According to r2SCAN, orthorhombic Ba1 Zn5 in Cmcm, orthorhombic has a heat capacity at constant volume (50 K) of 64.8 J/(mol K), a heat capacity at constant volume (100 K) of 115.2 J/(mol K), a heat capacity at constant volume (200 K) of 139.2 J/(mol K), a heat capacity at constant volume (298 K) of 144.6 J/(mol K), a heat capacity at constant volume (600 K) of 148.2 J/(mol K) and a heat capacity at constant volume (1000 K) of 149.4 J/(mol K). According to r2SCAN, RbHgF5 in C2/m has a heat capacity at constant volume (50 K) of 60.9 J/(mol K), a heat capacity at constant volume (100 K) of 102.2 J/(mol K), a heat capacity at constant volume (200 K) of 140.0 J/(mol K), a heat capacity at constant volume (298 K) of 155.4 J/(mol K), a heat capacity at constant volume (600 K) of 168.7 J/(mol K) and a heat capacity at constant volume (1000 K) of 172.2 J/(mol K). According to r2SCAN, monoclinic Ag1 O8 P2 Sr2 in C2/m, monoclinic has a heat capacity at constant volume (50 K) of 52 J/(mol K), a heat capacity at constant volume (100 K) of 116 J/(mol K), a heat capacity at constant volume (200 K) of 186 J/(mol K), a heat capacity at constant volume (298 K) of 228 J/(mol K), a heat capacity at constant volume (600 K) of 287 J/(mol K) and a heat capacity at constant volume (1000 K) of 309 J/(mol K). At the r2SCAN level, MnFe4SiB2 in I4/mcm shows a heat capacity at constant volume (50 K) of 14.4 J/(mol K), a heat capacity at constant volume (100 K) of 62.4 J/(mol K), a heat capacity at constant volume (200 K) of 129.6 J/(mol K), a heat capacity at constant volume (298 K) of 160.8 J/(mol K), a heat capacity at constant volume (600 K) of 188.0 J/(mol K) and a heat capacity at constant volume (1000 K) of 195.2 J/(mol K). At the r2SCAN+rVV10 level, orthorhombic H2 S1 in Pbcm, orthorhombic shows a heat capacity at constant volume (50 K) of 15.0 J/(mol K), a heat capacity at constant volume (100 K) of 26.4 J/(mol K), a heat capacity at constant volume (200 K) of 39.0 J/(mol K), a heat capacity at constant volume (298 K) of 45.0 J/(mol K), a heat capacity at constant volume (600 K) of 54.0 J/(mol K) and a heat capacity at constant volume (1000 K) of 61.8 J/(mol K). According to r2SCAN, B2 VFe has a heat capacity at constant volume (50 K) of 6.6 J/(mol K), a heat capacity at constant volume (100 K) of 25.2 J/(mol K), a heat capacity at constant volume (200 K) of 41.2 J/(mol K), a heat capacity at constant volume (298 K) of 45.8 J/(mol K), a heat capacity at constant volume (600 K) of 48.8 J/(mol K) and a heat capacity at constant volume (1000 K) of 49.4 J/(mol K). According to r2SCAN, monoclinic C2 N4 O1 Y2 in C2/c, monoclinic has a heat capacity at constant volume (50 K) of 18.9 J/(mol K), a heat capacity at constant volume (100 K) of 63.0 J/(mol K), a heat capacity at constant volume (200 K) of 122.4 J/(mol K), a heat capacity at constant volume (298 K) of 151.2 J/(mol K), a heat capacity at constant volume (600 K) of 189.0 J/(mol K) and a heat capacity at constant volume (1000 K) of 207.0 J/(mol K). At the r2SCAN+rVV10 level, alpha-BeCl2 in Ibam, orthorhombic shows a heat capacity at constant volume (50 K) of 17.1 J/(mol K), a heat capacity at constant volume (100 K) of 33.0 J/(mol K), a heat capacity at constant volume (200 K) of 51.3 J/(mol K), a heat capacity at constant volume (298 K) of 60.9 J/(mol K), a heat capacity at constant volume (600 K) of 70.5 J/(mol K) and a heat capacity at constant volume (1000 K) of 73.2 J/(mol K). Measurements on BeCl2 (phase not stated) find a heat capacity of 64.85 J/(mol K) (298 K). According to r2SCAN, tetragonal Ba2 N2 Zn1 in I4/mmm, tetragonal has a heat capacity at constant volume (50 K) of 44.0 J/(mol K), a heat capacity at constant volume (100 K) of 77.5 J/(mol K), a heat capacity at constant volume (200 K) of 101.0 J/(mol K), a heat capacity at constant volume (298 K) of 110.5 J/(mol K), a heat capacity at constant volume (600 K) of 120.5 J/(mol K) and a heat capacity at constant volume (1000 K) of 123.0 J/(mol K). According to r2SCAN, trigonal C1 N2 O2 Yb2 in P-3m1, trigonal has a heat capacity at constant volume (50 K) of 22.4 J/(mol K), a heat capacity at constant volume (100 K) of 58.8 J/(mol K), a heat capacity at constant volume (200 K) of 104.3 J/(mol K), a heat capacity at constant volume (298 K) of 127.4 J/(mol K), a heat capacity at constant volume (600 K) of 154.0 J/(mol K) and a heat capacity at constant volume (1000 K) of 164.5 J/(mol K). At the r2SCAN+rVV10 level, tetragonal Cs3 I6 La1 in P42/m, tetragonal shows a heat capacity at constant volume (50 K) of 191 J/(mol K), a heat capacity at constant volume (100 K) of 230 J/(mol K), a heat capacity at constant volume (200 K) of 244 J/(mol K), a heat capacity at constant volume (298 K) of 247 J/(mol K), a heat capacity at constant volume (600 K) of 249 J/(mol K) and a heat capacity at constant volume (1000 K) of 249 J/(mol K). At the r2SCAN+U level, orthorhombic La4 Li1 Ni1 O8 in Cmmm, orthorhombic shows a heat capacity at constant volume (50 K) of 56 J/(mol K), a heat capacity at constant volume (100 K) of 140 J/(mol K), a heat capacity at constant volume (200 K) of 241 J/(mol K), a heat capacity at constant volume (298 K) of 287 J/(mol K), a heat capacity at constant volume (600 K) of 330 J/(mol K) and a heat capacity at constant volume (1000 K) of 342 J/(mol K). According to r2SCAN, ZrFe4P2 in P42/mnm has a heat capacity at constant volume (50 K) of 30.1 J/(mol K), a heat capacity at constant volume (100 K) of 84.7 J/(mol K), a heat capacity at constant volume (200 K) of 137.9 J/(mol K), a heat capacity at constant volume (298 K) of 155.4 J/(mol K), a heat capacity at constant volume (600 K) of 169.4 J/(mol K) and a heat capacity at constant volume (1000 K) of 172.9 J/(mol K). At the r2SCAN level, orthorhombic Ba1 Cu1 S3 Sc1 in Cmcm, orthorhombic shows a heat capacity at constant volume (50 K) of 39.0 J/(mol K), a heat capacity at constant volume (100 K) of 86.4 J/(mol K), a heat capacity at constant volume (200 K) of 126.6 J/(mol K), a heat capacity at constant volume (298 K) of 138.6 J/(mol K), a heat capacity at constant volume (600 K) of 147.0 J/(mol K) and a heat capacity at constant volume (1000 K) of 148.8 J/(mol K). According to r2SCAN+rVV10, hexagonal LiMnO4·3H2O in P63mc, hexagonal has a heat capacity at constant volume (50 K) of 38 J/(mol K), a heat capacity at constant volume (100 K) of 93 J/(mol K), a heat capacity at constant volume (200 K) of 171 J/(mol K), a heat capacity at constant volume (298 K) of 218 J/(mol K), a heat capacity at constant volume (600 K) of 279 J/(mol K) and a heat capacity at constant volume (1000 K) of 312 J/(mol K). According to r2SCAN+rVV10, triclinic Bi2 Cu1 F12 in P-1, triclinic has a heat capacity at constant volume (50 K) of 81 J/(mol K), a heat capacity at constant volume (100 K) of 174 J/(mol K), a heat capacity at constant volume (200 K) of 272 J/(mol K), a heat capacity at constant volume (298 K) of 316 J/(mol K), a heat capacity at constant volume (600 K) of 357 J/(mol K) and a heat capacity at constant volume (1000 K) of 368 J/(mol K).